Calculated properties

crystal; space group; method; result
β-PbO2; P42/mnm; DFT (r2SCAN); "interband absorption edge 0.52 eV; total solar absorptance of an opaque surface 80 %; visible transmittance T_vis at a film thickness of 10 nm 72 %; bandwidth of hyperbolic dispersion 0.00 eV; average interband ε₂ between 800 and 2500 nm 2.5"
NbCoRhIn; F4̄3m; DFT (r2SCAN); "interband absorption edge 0.66 eV; total solar absorptance of an opaque surface 45 %; visible transmittance T_vis at a film thickness of 10 nm 13 %; average interband ε₂ between 800 and 2500 nm 16"